Calculated properties

r2SCAN+rVV10 run on B4F2O5 (space group C2/m) finished: minimum B–F interatomic distance = 1.35 angstrom, minimum B–O interatomic distance = 1.35 angstrom
G0W0+BSE run on AlAsHNa (space group P6_3mc) finished: refractive index at 589 nm including excitonic effects = 2.804
DFT-r2SCAN run on AuEuGe (space group Imm2), recoil-free γ-ray resonance absorption by europium-151 finished: mean IS (vs. EuF3) = -9.0 mm/s
DFT-r2SCAN run on CoMnNb (space group Imma) finished: 450 nm reflectance = 59 %, 550 nm reflectance = 61 %, 633 nm reflectance = 60 %, 650 nm reflectance = 60 %